With LC-ωPBE, we obtain for a neutral As-site vacancy in lithium arsenide in P63/mmc (supercell of 24 atoms) (remark: doubtful) a net spin magnetisation per cell of 0.500 μ_B and a maximum atom-resolved spin moment of 0.007 μ_B.

With PBEsol+SOC, we obtain for Ti substituting for Sb in tetradymite-type Sb2SeTe2 (1 of 14 replaced) (remark: doubtful: the moment doesn't fit the electron count, so bands are partly filled on this k-mesh) a net spin magnetisation per cell of 0.611 μ_B, a maximum atom-resolved spin moment of 0.452 μ_B and a largest orbital moment magnitude on any atom of 0.051 μ_B.